iron disilicide (I4/mcm, no. 140) | OFR2 (remark: not the ground state) | net moment 0.33 μB per atom
Ce(CN2)Cl (P21/m, no. 11) | r2SCAN meta-GGA | net moment 0.00 μB per atom
Hf4C2O (C2/m) | r2SCAN meta-GGA | net moment 0.00 μB per atom
FeAuNi (I4mm, no. 107) | DFT (PBEsol) | net moment 1.12 μB per atom